Calculated properties

Task: estimate the r2SCAN+rVV10 result for orthorhombic CuCsS (Cmcm).
Answer: lattice vibrational free energy at 50 K 24 meV atom⁻¹, lattice vibrational free energy at 100 K 16 meV atom⁻¹, lattice vibrational free energy at 200 K -13 meV atom⁻¹, lattice vibrational free energy at 298 K -53 meV atom⁻¹, lattice vibrational free energy at 600 K -219 meV atom⁻¹ and lattice vibrational free energy at 1000 K -499 meV atom⁻¹

Q: What does r²SCAN give for Rb2KScF6 (I4/m)?
A: The electron DOS effective mass is 0.54 m0, the effective density of states in the conduction band at 300 K is 9.8e+18 cm⁻³, the energy separation to the next conduction band is 0.31 eV, the hole effective mass is 25 m0, the hole density-of-states effective mass is 31 m0 and the effective density of states in the valence band at 300 K is 4.2e+21 cm⁻³.

Task: estimate the PET-OMAD-S (machine-learned potential) result for the (110) surface of TaRu5Si4 (P4/mmm) (6.2 Å film).
Answer: surface formation energy 2.14 J m-2

Q: What does r2SCAN + SOC give for monoclinic Cr3VAs4 (P2/m)?
A: The magnetization due to electron spin is 0.05 T.

Q: What does r2SCAN+rVV10 give for P6/mmm VB2(10-11) on Fm-3m Al(100)?
A: The work of separation (WoS) is 2.65 J m-2, the shortest distance across the interface is 2.20 Å and the contact potential difference is 0.43 eV.

Q: What does HSE give for rhombohedral Al2NiCo2 (R3m) (remark: doubtful)?
A: The lowest zone-center optical phonon frequency (negative if imaginary) is -263.5 1/cm.

Task: estimate the r²SCAN result for rhombohedral CoMn3Ta2 (R-3m).
Answer: N(E_F) 0.46 per eV per atom

Task: estimate the r²SCAN result for a (110) surface slab of GaAgScLa (≈13 Å thick, Ga → Al substitution at the outermost Ga sites).
Answer: mean density of states in a window of roughly ±0.2 eV centred on E_F 0.794 states/eV per atom

Q: What does r²SCAN give for Ge incorporated on the P sublattice (GeP) (site 1 of 2) in rhombohedral B7P2As3Sb2 (R3m) (on 1 of 6 sublattice sites)?
A: The lattice constant a is 3.441 Å, the unit cell dimension c is 59.03 Å, the doped-site bond distance d_avg, averaged over the 4 nearest neighbours is 2.131 Å and the atomic volume change ΔΩ/Ω_0 is 0.534 %.

Task: estimate the HSE result for pyrochlore cadmium pyroantimonate.
Answer: calculated smallest valence-to-conduction band separation at the same k-point 2.47 eV, calculated energy gap including spin-orbit interaction 2.33 eV, ρ 7.08 g/cm³ and signed distance to the hull of all other phases (positive above) -47 meV atom⁻¹

Q: What does r²SCAN give for rhombohedral HfScP2 (R-3m)?
A: The Debye temperature from elastic constants is 447.5 K.

Q: What does AK13 give for rhombohedral ordered Hg0.2Cd0.8Se0.2Te0.8 (R3m) (+1.5% biaxial strain parallel to (0001), zero out-of-plane strain)?
A: The calculated E_g^dir is 0.908 eV.